First-principles data

molybdenum diphosphide (No. 36) was studied in r2SCAN meta-GGA, where its center of gravity of the occupied Mo d-projected DOS equals -3.15 eV.